Formula; Space group; Method; Result
AlAs₄CuSi₂; I-42m; r2SCAN; "cell volume 337.1 Å³; number of atoms in the cell 16"
BiNiO₃; P2₁/c; r2SCAN; "conventional cell volume 224.8 Å³; number of atoms in the cell 20; volume per atom 11.24 Å³"
BiBrTe; P3m1; HSE06+D3; cell volume V (3 atoms) 98.73 Å³
NiAs-type RhBi; P63/mmc; r2SCAN; "volume of the unit cell 84.08 Å³; number of atoms in the cell 4; volume per atom 21.02 Å³"
NbMoCo10; R-3; PBEsol; "unit cell volume (hexagonal axes) 401.8 Å³; number of formula units Z 3"
Fe₃La₃Mn₂O₁₂; R3; PBE+U; volume of the conventional unit cell (hexagonal axes, 60 atoms) 717.0 Å³
HS₂Y₂; P6₃/mmc; r2SCAN+rVV10; volume of the conventional unit cell (Z = 2) 175.3 Å³
monoclinic BaBiO3; C2/m; MACE-MPA-0 (machine-learned potential); "unit cell volume 343.8 Å³; number of atoms in the cell 20"
CNTiZr; P4mm; PET-OMat-S (machine-learned potential); cell volume (8 atoms) 91.04 Å³
AsCd₃P; Cmme; PET-MAD-S 1.6 (machine-learned potential); volume of the unit cell (Z = 4) 495.0 Å³
CaAl2Si2-type BaMg2As2; P-3m1; PET-OMat-S (machine-learned potential); "cell volume V 138.3 Å³; number of formula units Z 1; volume per atom 27.65 Å³"
C₂GaMo₃; P6₃/mmc; r2SCAN; "cell volume V (Z = 4) 290.9 Å³; volume per atom 12.12 Å³"
Br₆CaHf; R-3; PBE0; "cell volume V (hexagonal axes) 788.6 Å³; number of formula units Z 3; volume per atom 32.86 Å³"
D022 Al₃Zr; I4/mmm; EAM (force field); "cell volume 148.1 Å³; number of formula units Z 2"
cubic BaMoO₃; -; r2SCAN+rVV10; "conventional cell volume (5 atoms) 65.41 Å³; volume per atom 13.08 Å³"
hexagonal SZn; -; PBE; "volume of the conventional unit cell (Z = 2) 80.93 Å³; volume per atom 20.23 Å³"